{"formula": "Mg1 Si5", "sg": "No. 187", "xc": "r2SCAN+rVV10", "volume of the conventional unit cell [Å³]": 89.93, "number of formula units Z": 1}